DFT results

1. orthorhombic ScIrAl (space group Pnma): DFT-r2SCAN elastic modulus c<sub>11</sub> 164 GPa, elastic modulus c<sub>12</sub> 80.7 GPa, elastic modulus c<sub>13</sub> 139 GPa, elastic modulus c<sub>22</sub> 232 GPa, elastic modulus c<sub>23</sub> 121 GPa, elastic modulus c<sub>33</sub> 214 GPa
2. LiLa2O3 (space group Immm): PBEsol with the coupling to phonons electronic heat capacity coefficient γ<sub>el</sub> 4.60 mJ/(mol K²)
3. AgZnInSe3 (space group Cm): DFT-HSE06 calculated energy band gap 0.95 eV
4. rhombohedral Au<sub>7</sub>InGa<sub>3</sub>Rh<sub>3</sub>O<sub>14</sub> (space group R3): DFT-r2SCAN bulk modulus 175 GPa